Simulation summary

melt-quenched amorphous GeTeS (atomic ratio Ge:Te:S = 38:24:38) by r2SCAN+rVV10 (remark: a learned potential made the glass) -> optical relative permittivity ε$_{opt}$ 9.04, ε$_s$ 15.0
amorphous Zn78In22 oxide by r2SCAN+rVV10 (remark: a learned potential made the glass) -> optical relative permittivity ε$_{opt}$ 4.45, ε$_s$ 12.8
melt-quenched amorphous Al–Mg–O (22.6 at.% Al, 21.7 at.% Mg and 55.7 at.% O) by r2SCAN+rVV10 (remark: a learned potential made the glass) -> optical relative permittivity ε$_{opt}$ 2.80, ε$_s$ 9.43
melt-quenched amorphous AgSbSe (atomic ratio Ag:Sb:Se = 5:45:50) by r2SCAN+rVV10 (remark: a learned potential made the glass) -> optical relative permittivity ε$_{opt}$ 13.6, ε$_s$ 32.5
melt-quenched amorphous Al–Sc–O (36.8 at.% Al, 3.2 at.% Sc and 60 at.% O) by r2SCAN+rVV10 (remark: a learned potential made the glass) -> optical relative permittivity ε$_{opt}$ 2.92, ε$_s$ 8.81
melt-quenched amorphous Ta–Si–Te–O (16.5 at.% Ta, 3.1 at.% Si, 11 at.% Te and 69.4 at.% O) by r2SCAN+rVV10 (remark: a learned potential made the glass) -> optical relative permittivity ε$_{opt}$ 4.13, ε$_s$ 17.3